Simulation summary

Task: estimate the a learned potential, harmonic, at constant volume, on a structure that the potential relaxed and DFT didn't result for Os3YLu6 (P4/mmm, #123) (element: Y).
Answer: MLIP harmonic C_V(298 K) 243 J/(mol K)

Task: estimate the a learned potential, harmonic, on a structure that the potential relaxed and DFT didn't result for HfH (P4/nmm, #129) (element: H).
Answer: MLIP ratio of the top to the bottom of the first phonon gap (1 if gapless) 6, zero-point vibrational energy (ZPVE) from a machine-learning interatomic potential 116.6 meV/atom, vibrational entropy at 298 K by a learned potential 42.8 J/(mol K), centroid of the H partial VDOS from a machine-learned force field (MLFF) 1143 cm⁻¹ and one-dimensional root-mean-square displacement of hydrogen at 298 K (MLIP) 0.129 Å

Task: estimate the PET-OMAD-S (machine-learned potential) result for ullmannite-type PdSbS.
Answer: min. optical phonon freq. at Γ (imag. as negative) 67.19 cm⁻¹, direction-averaged CLTE at 300 K 9.877 10⁻⁶/K, Grüneisen parameter at 300 K 1.453, heat capacity at 300 K under constant pressure 71.25 J/(mol K) and entropy at 298.15 K 101.28 J/(mol K)

Task: estimate the DFT (PBEsol) result for B2 OsTi.
Answer: direction-averaged CLTE at 300 K 5.599 10⁻⁶/K, Grüneisen parameter at 300 K 1.720, heat capacity at 300 K under constant pressure 46.00 J/(mol K) and entropy at 298.15 K 54.96 J/(mol K)

Task: estimate the a learned potential, harmonic, on a structure that the potential relaxed and DFT didn't result for KYPd2P2 (P63/mmc).
Answer: MLIP ratio of the top to the bottom of the first phonon gap (1 if gapless) 1.65, zero-point vibrational energy (ZPVE) from a machine-learning interatomic potential 30.7 meV/atom and vibrational entropy at 298 K by a learned potential 212.4 J/(mol K)

Q: What does a learned potential, quasi-harmonic to first order, at constant pressure, on a structure that the potential relaxed and DFT didn't give for Cu2Ag2BaS3 (Cmcm, #63)?
A: The C_p at 300 K (MLIP) is 194.4 J/(mol K).

Q: What does r2SCAN, harmonic, at constant volume give for Pb2RaF6 (Immm, #71)?
A: The C_V(298 K) from r2SCAN harmonic phonons is 212.4 J/(mol K).

Q: What does DFT (PBEsol) give for calcite-type ZnCO3?
A: The min. optical phonon freq. at Γ (imag. as negative) is 145.6 cm⁻¹, the direction-averaged CLTE at 300 K is 11.03 10⁻⁶/K, the Grüneisen parameter at 300 K is 1.481, the heat capacity at 300 K under constant pressure is 79.95 J/(mol K) and the entropy at 298.15 K is 81.10 J/(mol K).
As measured, ZnCO3 (R-3c) has a linear thermal expansion coefficient of 9.07 10⁻⁶/K (calcite type, in the basal plane, 298 K), a heat capacity of 79.7 J/(mol K) (298 K) and a standard entropy of 82.4 J/(mol K) (smithsonite, 298 K).

Task: estimate the PET-OMAD-S (machine-learned potential) result for Li4BrCl3 (Pm-3m, #221).
Answer: direction-averaged CLTE at 300 K 38.71 10⁻⁶/K, Grüneisen parameter at 300 K 1.748, heat capacity at 300 K under constant pressure 197.04 J/(mol K) and entropy at 298.15 K 256.24 J/(mol K)

Task: estimate the r2SCAN, harmonic, at constant volume result for Be3As2 (I-42d).
Answer: C_V(298 K) from r2SCAN harmonic phonons 100.5 J/(mol K)

Q: What does PET-MAD, anharmonic (SCPH), at 300 K, on a structure that the potential relaxed and DFT didn't give for Zr2Cs2O5 (C2/m, #12) (temperature: 300)?
A: The volume at 300 K from SCPH with a machine-learned potential is 20.92 A^3/atom and the vibrational entropy at 300 K from SCPH with a machine-learning potential is 262.8 J/(mol K).

Q: What does PET-OMAD, anharmonic (SCPH), at 300 K (on a structure that the potential relaxed and DFT didn't) give for Ba2NF (R-3m, #166) (temperature: 300)?
A: The volume at 300 K from SCPH with a machine-learned potential is 22.95 A^3/atom and the vibrational entropy at 300 K from SCPH with a machine-learning potential is 154.4 J/(mol K).